crystal & symmetry & system & theory & remark & result \\
\hline
YNi$_{3}$Al$_{9}$ & R32 & - & r2SCAN & - & shear modulus G 85.8 GPa; Young's modulus of elasticity 206 GPa; Poisson ratio (ν) 0.20; calculated density 4.08 g/cm3; hydrostatic bulk modulus 114 GPa; universal elastic anisotropy index 0.02 \\
BaGa$_{2}$As$_{2}$ & P2$_{1}$/c & nitrogen atom occupying an arsenic lattice site, 4e (0.29, 0.11, 0.97) & r2SCAN+rVV10 with HSE06 band edges & further charges may be stable & luminescence band width at 300 K for capture of a hole by the defect with charge -2 0.33 eV \\